TcYI [R-3m] / r²SCAN / bulk modulus: 30 GPa
AlIr2Ti [Fm-3m] / PBEsol / lowest zone-center optical phonon frequency (negative if imaginary): 61.16 cm⁻¹
rhombohedral BiBa2SbO6, nitrogen dopant on an oxygen site (NO) / r2SCAN with HSE06 band edges / acceptor ionization energy (0/1-): 0.77 eV / E_c − ε(0/1-): 2.10 eV
barium metatantalate [P-31m], oxygen self-interstitial (O_i), optimal growth conditions for forming the defect / r2SCAN with HSE06 band edges (remark: further charges may be stable) / defect formation energy at mid-gap: 1.26 eV
IrGd2O5 [P21] / r²SCAN / computed energy gap: 0.43 eV
Al4CuIr3 [Im-3m] / r²SCAN / E_form: -0.83 eV atom⁻¹
As43Se57 glass / r2SCAN+rVV10 (remark: a learned potential made the glass) / harmonic specific heat at 100 K: 0.225 J/g·K / harmonic specific heat at 150 K: 0.269 J/g·K / harmonic specific heat at 200 K: 0.289 J/g·K / harmonic specific heat at 250 K: 0.301 J/g·K / harmonic specific heat at room temperature: 0.307 J/g·K / harmonic specific heat at 400 K: 0.314 J/g·K
CaPb2O2Br2 [C2/m] / r2SCAN+rVV10 / density of states effective mass of holes: 4.0 m_0 / N_V (300 K): 2e+20 per cm³ / E(VB) − E(VB−1): 0.30 eV
cadmium cyanamide [I-42d] / PBEsol / lowest zone-center optical phonon frequency (negative if imaginary): 29.13 cm⁻¹ / average high-frequency dielectric constant: 3.508 / lattice thermal conductivity (κ_xx + κ_yy + κ_zz)/3 at room temperature: 1.938 W m-1 K-1 / in-plane (⊥ c) lattice thermal conductivity at room temperature: 1.708 W m-1 K-1 / isotopically pure lattice thermal conductivity κ_pure at room temperature, averaged over x, y and z: 1.945 W m-1 K-1 / n_∞ (orientational average): 1.873
La5Ru2Bi [I4/mcm], (001) surface / r²SCAN (remark: perhaps lowered by a distortion) / surface energy per unit area: 0.63 J/m^2
LiRbP2O6 [Fdd2] / r²SCAN / hull distance: 0.0 meV atom⁻¹ / cohesive energy of the solid: 5.07 eV atom⁻¹ / mass density: 2.89 g/cm³
MnP-type nickel monosilicide [Pnma] / r²SCAN / average second-order on-site IFC of Ni atoms: 178 N/m / average second-order on-site IFC of Si atoms: 173 N/m